First-principles data

La2MnO6Ti (space group Fm-3m) by DFT (PBEsol) (remark: other calculations of this phase find no net moment) → total spin moment 1.01 μB per formula unit
Cl6Cs2MnSr (space group Fm-3m) by r2SCAN+U+rVV10 → total magnetic moment 0.00 μB per formula unit
B2Ir2Na (space group I4/mmm) by DFT (r2SCAN) → net magnetic moment 0.00 μB/formula unit
Co2SO4F2 (space group C2/c) by DFT (r2SCAN) → magnetic moment 0.00 μB per formula unit
SSeY (space group P4/nmm) by DFT (PBEsol) → magnetic moment per formula unit 0.00 μB
LiY2SbO6 (space group P21/c) by DFT (PBE) → magnetic moment per formula unit 0.00 μB
BiHg4LiS3 (space group P-43m) by r2SCAN+rVV10 → total magnetic moment 0.00 μB per formula unit
GdSSn (space group P4/nmm) by DFT-LDA (remark: another spin order may be lower) → net magnetic moment 7.01 μB/formula unit
CaYGe2 (space group C2/m) by DFT (r2SCAN) → total magnetic moment 0.00 μB/formula unit
CoV (space group P4/nmm) by DFT (r2SCAN) (remark: another spin order may be lower) → magnetic moment 1.13 μB/formula unit
CoH3Ru (space group Cmcm) by optB86b-vdW (remark: another spin order may be lower) → magnetic moment per formula unit 2.10 μB
Fe3O6Te (space group R-3) by DFT (PBEsol) (remark: not the ground state) → total magnetic moment 12.04 μB per formula unit
MoRuIr6Co4 (space group P-1) by vdW-DF-cx (remark: another spin order may be lower) → net moment 2.68 μB/formula unit
B2FeO6Tl (space group R-3) by DSH (remark: not the ground state) → total spin moment per formula unit 5.0 μB
HfMn4P2 (space group P42/mnm) by DFT (r2SCAN) → net moment per formula unit 0.00 μB
AlCu2S3 (space group Cc) by DFT (r2SCAN) → magnetic moment 0.00 μB/formula unit
Cl3Ti (space group Cc) by r2SCAN+U+rVV10 → net magnetic moment 0.00 μB/formula unit
GaKS6Sn2 (space group P1) by DFT (r2SCAN) → total magnetic moment 0.00 μB/formula unit
AgMn3N (space group P-4m2) by rVV10 → total magnetic moment 0.00 μB per formula unit
Mg3V2O8 (space group P4332) by r2SCAN+U → magnetic moment 0.00 μB/formula unit
CeCoSb2 (space group P4/nmm) by DFT (PBEsol) → magnetic moment per formula unit 0.80 μB
Na2FeSiS4 (space group I222) by DFT (r2SCAN) → total spin moment 4.0 μB per formula unit
Ta3W13 (space group Amm2) by DFT (r2SCAN) → total magnetic moment 0.00 μB per formula unit
Mg23SnW8O48 (space group P1) by r2SCANh → magnetic moment per formula unit 0.00 μB
Ba4H6Lu3NaO6 (space group Im-3m) by DFT (r2SCAN) → total magnetic moment 0.00 μB per formula unit
BeMg2Ni3 (space group P63/mmc) by DFT (r2SCAN) → magnetic moment 0.00 μB per formula unit
Fe3Mn2Si (space group R-3m) by DFT (r2SCAN) → magnetic moment 0.00 μB/formula unit
Ba3BiSn4 (space group I4/mcm) by r2SCAN+rVV10 → net magnetic moment 0.00 μB/formula unit
MgO6Rh2 (space group P42/mnm) by DFT (r2SCAN) → net moment per formula unit 0.00 μB
PrAu2In (space group Fm-3m) by LDA+U (remark: doubtful: the cells may be in different spin or electronic states, so their differences needn't come from the stated change; other calculations of this phase find no net moment) → net magnetic moment 2.14 μB/formula unit
K2O4RbRu (space group I-4) by DFT (r2SCAN) → magnetic moment 0.00 μB per formula unit
chalcopyrite AlLiTe2 by r2SCANh → total magnetic moment 0.00 μB/formula unit